PdInBi (space group Cmcm); HSE06; theoretical fundamental gap including spin–orbit effects: 0.00 eV
calcite-type ScBO3 (space group R-3c); r²SCAN+U; surface V_O formation energy: 6.68 eV
In0.125Al0.3125Ga0.5625N/GaN heterostructure (substrate: GaN(0001)); HSE06 + SOC; conduction band discontinuity ΔEc (positive if higher in GaN): -0.007 eV; theoretical band gap of In0.125Al0.3125Ga0.5625N: 3.241 eV; theoretical band gap of GaN: 3.223 eV
m-zirconium oxide, F_i-Ca_Zr complex; r²SCAN (remark: Ca_Zr–F_i(-1) can rearrange into a lower defect; the host may rearrange around Ca_Zr–F_i(-1); Ca_Zr–F_i can rearrange into a lower defect); (1-/3-) transition level above the valence band: 1.27 eV
InMnP (space group P4/nmm); SOGGA; atomic volume: 15 Å³ per atom
Ag2InGaSe4 (space group I-4), V_Ag defect, site 2c at 0 0.5 0.25, in the growth that favours it most; r²SCAN+rVV10 with HSE06 band edges; defect formation energy at the valence band maximum (q = 0): 0.72 eV; defect formation energy at the valence band maximum (q = -1): 0.77 eV
Cd2HgSeTe2 (space group P3m1), V_Hg[0] defect (site 1 of 2), 36-atom cell; HSE06 (remark: doubtful); total spin magnetic moment of the cell: 0.000 Bohr magnetons
Ag2CdSiSeS3 (space group Cm); r²SCAN; electron band mass: 0.21 mₑ
Tl2AcPuS4 (space group P2/m); r²SCAN+rVV10 shifted to the HSE06 gap; theoretical energy difference ΔE (absorption onset minus band gap): 0.44 eV; threshold energy for direct absorption of 10 per micrometer: 2.96 eV; direct optical absorption coefficient α at λ = 589 nm: 0.00 per μm; ideal PCE at 0.5 μm absorber thickness (direct transitions only): 7.2 %
Rh4Sn3Te (space group Pm); r²SCAN; ratio of absorption cross-section to particle volume for a small sphere suspended in water at wavelengths of 400 to 700 nm: 13 μm²/μm³; ratio of absorption cross-section to particle volume for a small sphere suspended in water at wavelengths of 700 to 1350 nm: 3.9 μm²/μm³
C3H6Cl4CuN2O (space group P2_1/c); r²SCAN+rVV10; Pugh ratio (K/G): 2.73; longitudinal sound velocity: 3.50 km/s; transverse sound velocity: 1.73 km/s; mean sound velocity vm: 1.95 km/s; Debye temperature: 247 K; minimal lattice thermal conductivity (k_min): 0.71 W m⁻¹ K⁻¹
InGaAl3As5 (space group Imm2); PET-OMAD-S (machine-learned potential); Debye temperature from elastic constants: 312.0 K
GdYbCd2 (space group Fm-3m); r²SCAN; ratio of absorption cross-section to particle volume for a small sphere suspended in water at wavelengths of 400 to 700 nm: 22 μm²/μm³; ratio of absorption cross-section to particle volume for a small sphere suspended in water at wavelengths of 700 to 1350 nm: 7.7 μm²/μm³
ZnWO3 (space group Fddd); r²SCAN+U; bulk modulus B0: 178 GPa
TlLuO2 (space group R-3m); r²SCAN; bulk modulus B0: 101 GPa
Ba2SrPd (space group Immm); r²SCAN+rVV10 (remark: metallic, and in good metals electrons carry most of the heat); Pugh ratio (K/G): 1.56; longitudinal sound velocity: 2.51 km/s; transverse sound velocity: 1.47 km/s; mean sound velocity vm: 1.63 km/s; Debye temperature: 134 K; minimal lattice thermal conductivity (k_min): 0.23 W m⁻¹ K⁻¹
amorphous W70Al30; r²SCAN (remark: a learned potential made the glass; some cells are partly ordered; this method failed its lab check); total thermal conductivity at 300 K: 4.46 W m⁻¹ K⁻¹; thermal conductivity due to electrons at 300 K: 4.00 W m⁻¹ K⁻¹; lattice thermal conductivity at 300 K: 0.46 W m⁻¹ K⁻¹
Zr2ON2 (space group P1); r²SCAN; electron band mass: 0.69 mₑ
ZrTa2Nb (space group P4/mmm); r²SCAN; atomic volume: 19 Å³ per atom
Pb6B10O21 (space group P-1), Cl_O defect, site 2i at 0.45 0.78 0.47; r²SCAN with HSE06 band edges (remark: further charges may be stable); 0–0 transition energy for hole capture starting from charge state 0: 3.16 eV; relaxation energy for hole capture in charge state 0: 1.04 eV; ⟨ħω⟩ (h⁺ capture, initial q = 0): 43 meV; classical barrier for nonradiative hole capture in charge state 0: 1.07 eV; luminescence peak if a centre of charge 0 captures a hole radiatively: 2.11 eV; luminescence band width at 300 K for capture of a hole by the defect with charge 0: 0.60 eV
Sc2Pt9Bi (space group P4/mmm); r²SCAN; plasma frequency: 2.57 eV; root-mean-square Fermi velocity: 2.88 ×10⁵ m/s; figure of merit ρ0λ: 23.4 ×10⁻¹⁶ Ω m²; lowest free-carrier plasma energy: 2.23 eV; highest plasma frequency ωp in any direction: 2.73 eV; resistivity–mean free path product along the best axis: 21.7 ×10⁻¹⁶ Ω m²
Ca4IrRhAg2N2 (space group I4/mmm); HSE06; theoretical bandgap energy: 0.0 eV
VW4Pb (space group I4/mmm); r²SCAN; atomic volume: 18 Å³ per atom
Hg2Ge2AsP3 (space group C2), V_Hg defect, in the growth that favours it most; r²SCAN with HSE06 band edges (remark: further charges may be stable); defect formation energy at the valence band maximum (q = 0): 1.90 eV; defect formation energy at the valence band maximum (q = -1): 1.90 eV; defect formation energy at the valence band maximum (q = -2): 1.93 eV